Simulation summary

TlCa2PuBr8 [P2/m] by r²SCAN+U => average partial charge on thallium by Bader partitioning 0.70 e, average partial charge on calcium by Bader partitioning 1.59 e, average partial charge on plutonium by Bader partitioning 1.97 e, average partial charge on bromine by Bader partitioning -0.73 e
La2FeSn2 [C2/m] by r2SCAN => average partial charge on lanthanum by Bader partitioning 1.31 e, average partial charge on iron by Bader partitioning -0.16 e, average partial charge on tin by Bader partitioning -1.23 e